{"formula": "monoclinic Rb3BiPu2Se6", "sg": "C2/m", "xc": "r2SCAN+rVV10 shifted to the HSE06 gap", "refractive index at long wavelengths": 2.29, "electronic permittivity": 5.26, "refractive index at 589 nm": 2.41, "birefringence at long wavelengths": 0.181, "birefringence at 589 nm": 0.239, "onset of direct absorption at 1 per μm [eV]": 2.82}
{"formula": "orthorhombic perovskite LaScO3", "xc": "PBE0", "energy of formation [eV per atom]": -3.71}
{"formula": "trigonal RhSF", "sg": "P3m1", "case": "Br_S, in the growth that favours it most", "xc": "r2SCAN+rVV10 with HSE06 band edges", "formation energy with Fermi level at valence band top (charge +1) [eV]": 0.35, "formation energy with Fermi level at valence band top (charge 0) [eV]": 1.67, "formation energy with Fermi level at valence band top (charge -1) [eV]": 3.53, "formation energy with Fermi level at valence band top (charge -2) [eV]": 6.28}
{"formula": "monoclinic Ca5FeO6", "sg": "C2/m", "xc": "r2SCAN+U and HSE06", "static permittivity": 16.1}
{"formula": "hexagonal ScIrAl", "sg": "P-62m", "xc": "DFT (r2SCAN)", "resistivity times mean free path along worst axis [×10⁻¹⁶ Ω m²]": 28.1}
{"formula": "stannite Ag2CdGeSe4", "xc": "DFT (r2SCAN)", "calculated band gap [eV]": 0.25}
{"formula": "CsSrPuBr6", "sg": "P-31c", "xc": "r2SCAN+rVV10", "nearest neighbours (Pu–Br) [Å]": 2.88, "nearest neighbours (Sr–Br) [Å]": 3.03, "nearest neighbours (Cs–Br) [Å]": 3.56}
{"formula": "hexagonal HfZnGa", "sg": "P63/mmc", "xc": "DFT (r2SCAN)", "permittivity at 633 nm (ε1)": 4.7, "permittivity at 633 nm (ε2)": 20}
{"formula": "GaSb/In0.5625Al0.4375As on In0.875Al0.125As(001)", "xc": "HSE06+SOC", "electron barrier from the first layer into the second [eV]": -0.438, "hole barrier from the first layer into the second [eV]": 0.826, "calculated first layer's gap [eV]": 0.655, "calculated second layer's gap [eV]": 1.04}
{"formula": "hexagonal ScFe6Sn6", "sg": "P6/mmm", "xc": "DFT (r2SCAN)", "shear modulus [GPa]": 65, "Young's modulus [GPa]": 163}
{"formula": "80TeO2·15Li2O·5Nb2O5 glass", "xc": "r2SCAN+rVV10", "remark": "a learned potential made the glass; this method failed its lab check; its conductivities tend to be low", "Allen-Feldman thermal conductivity (600 K) [W/(m K)]": 0.631}
{"formula": "trigonal Pt2AuTe3", "sg": "P-3m1", "xc": "DFT (r2SCAN)", "states at the Fermi level per eV per atom of its element (Pt 5d)": 0.22, "states at the Fermi level per eV per atom of its element (Au 5d)": 0.22, "states at the Fermi level per eV per atom of its element (Te 5s)": 0.019, "states at the Fermi level per eV per atom of its element (Te 5p)": 0.39}
{"formula": "triclinic C30H40FeN2S6", "sg": "P-1", "xc": "r2SCAN+rVV10", "volume [Å³ per atom]": 9.8}
{"formula": "GeS2(001) covered by Nb6C5(110)", "xc": "r2SCAN+rVV10", "remark": "this method failed a lab check: work of separation", "work of separation [J/m²]": 1.98}
{"formula": "tetragonal Zr12RhIn3", "sg": "P4/mmm", "xc": "DFT (r2SCAN)", "electrons per atom (filled shells, Zr 4d)": 3.1, "band centre from the Fermi level (filled shells, Zr 4d) [eV]": -1.48, "electrons per atom (filled shells, Rh 4d)": 8.2, "band centre from the Fermi level (filled shells, Rh 4d) [eV]": -2.73, "electrons per atom (filled shells, In 5s)": 1.1, "band centre from the Fermi level (filled shells, In 5s) [eV]": -6.24}
{"formula": "Na2AgAsS4", "sg": "Pmn21", "xc": "DFT (PBEsol)", "volume [Å³ per atom]": 24.4}
{"formula": "tetragonal ordered Ca3Ga0.5Al0.5", "sg": "I4/mmm", "xc": "DFT (r2SCAN)", "wavelength (dip in reflectance) [nm]": 420, "reflectance (dip in reflectance) [%]": 38}
{"formula": "monoclinic Fe4B3", "sg": "C2/c", "xc": "DFT (r2SCAN)", "remark": "metallic, and in good metals electrons carry most of the heat", "bulk over shear modulus": 1.45, "longitudinal sound speed [km/s]": 7.58, "transverse sound speed [km/s]": 4.55, "mean sound speed [km/s]": 5.03, "Debye temperature [K]": 730, "minimum lattice thermal conductivity [W/(m K)]": 2.2}
{"formula": "cubic ScCo", "sg": "Pm-3m", "xc": "DFT (r2SCAN)", "Curie Weiss temperature [K]": 388}
{"formula": "orthorhombic CaAu", "sg": "Cmcm", "xc": "DFT (LDA)", "remark": "without LO-TO splitting", "top optical phonon [cm⁻¹]": 213}
{"formula": "tetragonal BaCdCl4", "sg": "P4/nbm", "xc": "r2SCAN+rVV10", "electron density of states mass [m_e]": 0.54, "effective density of conduction states at 300 K [per cm³]": 9.9e+18, "distance to the next conduction band [eV]": 1.09, "hole mass [m_e]": 7.1, "hole density of states mass [m_e]": 20, "effective density of valence states at 300 K [per cm³]": 2.3e+21}
{"formula": "V2Ru3Ir3", "sg": "Pm", "xc": "DFT (r2SCAN)", "permittivity at 633 nm (ε1)": 15, "permittivity at 633 nm (ε2)": 45}
{"formula": "TiCuGe", "sg": "Pnma", "xc": "DFT (r2SCAN)", "bulk modulus [GPa]": 148}
{"formula": "Cd3(AsO4)2", "sg": "P21/c", "case": "C on O's site, site 4e at 0.12 0.56 0.11, in the growth that favours it most", "xc": "r2SCAN with HSE06 band edges", "remark": "further charges may be stable", "formation energy with Fermi level at valence band top (charge -2) [eV]": 11.91}